1. elpasolite K2NaScF6: r2SCAN+rVV10 unit-cell volume (Z = 4) 588.8 Å³, volume per atom 14.72 Å³
2. Mg14GaSb (magnesium gallium antimonide) in #38: r²SCAN unit-cell volume (32 atoms) 711.4 Å³
3. HfCoPdSi2 in Cmme: PET-OMat-S (machine-learned potential) unit-cell volume 291.6 Å³, number of atoms in the cell 20, volume per atom 14.58 Å³
4. Sn3SiO8 in Pmm2: GGA-PBEsol unit-cell volume (24 atoms) 265.7 Å³
5. 84R-carborundum in #160: GFN1-xTB (tight binding) unit-cell volume (hexagonal axes, Z = 84) 1896 Å³
6. TaMo7 in R-3m: EAM (force field) unit-cell volume (hexagonal axes) 380.6 Å³, number of formula units Z 3
7. BeZnSeTe in #156: GGA-PBEsol unit-cell volume 88.69 Å³, number of atoms in the cell 4
8. Co3Pd3HfGe4 (cobalt palladium hafnium germanide) in #6: HSE unit-cell volume 156.5 Å³, number of formula units Z 1, volume per atom 14.22 Å³
9. Ba-Ag-Al compound BaAgAl in #129: r2SCAN+SOC unit-cell volume (Z = 2) 178.4 Å³
10. cubic strontium dichloride: GGA-PBEsol unit-cell volume (Z = 4) 329.5 Å³
11. BaSiN2 in #122: PBEsol+U unit-cell volume 227.6 Å³, number of atoms in the cell 16
12. Ta2VN5 (tantalum vanadium nitride) in #61: r²SCAN unit-cell volume 780.8 Å³, number of formula units Z 8